Fe3Pd [P4/mmm, tetragonal] by r²SCAN → bare intraband plasma frequency ħω_p 5.95 eV, minimum Drude plasma frequency over polarization directions 5.88 eV, plasmonic FOM (−Re ε/Im ε) at 633 nm 0.22, αs (opaque sample) 34 %, light transmittance τv of a 10 nm layer 24 %, width of the hyperbolic region 0.00 eV
Zr2Ag [P4/nmm, tetragonal] by r²SCAN → bare intraband plasma frequency ħω_p 4.22 eV, minimum Drude plasma frequency over polarization directions 3.46 eV, energy of the lowest plasmon mode 14.79 eV, αs (opaque sample) 40 %, light transmittance τv of a 10 nm layer 21 %, width of the hyperbolic region 0.00 eV
Ta3C2As [P63/mmc] by r²SCAN → bare intraband plasma frequency ħω_p 4.31 eV, minimum Drude plasma frequency over polarization directions 3.85 eV, energy of the lowest plasmon mode 22.48 eV, plasmonic FOM (−Re ε/Im ε) at 633 nm 0.23, αs (opaque sample) 35 %, light transmittance τv of a 10 nm layer 17 %
Y6InGe2Te3 [C2/m, monoclinic] by r2SCAN+rVV10 → bare intraband plasma frequency ħω_p 2.02 eV, minimum Drude plasma frequency over polarization directions 1.55 eV, energy of the lowest plasmon mode 14.77 eV, αs (opaque sample) 60 %, light transmittance τv of a 10 nm layer 44 %, width of the hyperbolic region 0.00 eV